DFT results

K3Bi5Cu2S10 [Pnnm, orthorhombic] / r2SCAN + SOC / valence-band spin-splitting energy: 0.00 meV / valence-band linear Rashba/Dresselhaus spin-splitting coefficient: 0.00 eV Å / conduction-band spin splitting Δc: 0.00 meV / linear spin-splitting coefficient of the conduction band: 0.00 eV Å
CdAl4S7 [Pmn21, orthorhombic] / r2SCAN + SOC / valence-band spin-splitting energy: 0.00 meV / conduction-band spin splitting Δc: 0.00 meV
SrTiSi2O7 [C2, monoclinic] / r2SCAN + SOC / valence-band spin-splitting energy: 0.00 meV / conduction-band spin splitting Δc: 0.00 meV
Rb2Pt(CO3)2 [C2/m, monoclinic] / r2SCAN + SOC / valence-band spin-splitting energy: 0.00 meV / valence-band linear Rashba/Dresselhaus spin-splitting coefficient: 0.00 eV Å / conduction-band spin splitting Δc: 0.00 meV / linear spin-splitting coefficient of the conduction band: 0.00 eV Å
Ba2MgAs2 [P21/c, monoclinic] / r2SCAN + SOC / valence-band spin-splitting energy: 0.00 meV / valence-band linear Rashba/Dresselhaus spin-splitting coefficient: 0.00 eV Å / conduction-band spin splitting Δc: 0.00 meV / linear spin-splitting coefficient of the conduction band: 0.00 eV Å
wurtzite aluminium nitride [P63mc, hexagonal] / r2SCAN + SOC / valence-band spin-splitting energy: 0.00 meV / conduction-band spin splitting Δc: 0.00 meV
RbTlMgCl4 [P21/m, monoclinic] / r2SCAN + SOC / valence-band spin-splitting energy: 0.00 meV / valence-band linear Rashba/Dresselhaus spin-splitting coefficient: 0.00 eV Å / conduction-band spin splitting Δc: 0.00 meV / linear spin-splitting coefficient of the conduction band: 0.00 eV Å
RbLaIn2Cl6 [R3] / r2SCAN + SOC / valence-band spin-splitting energy: 0.00 meV / conduction-band spin splitting Δc: 30 meV